DFT results

We ran r2SCAN on orthorhombic Ti3IrO (Cmcm) and found that its λ_dip (reflectance) is 440 nm and its reflectance at the dip is 47 %. We ran r²SCAN with spin–orbit coupling on hexagonal Ba3Ti3O6(BO3)2 (P-62m) and found that its valence-band spin splitting Δv is 0.00 meV and its conduction-electron spin splitting is 0.00 meV.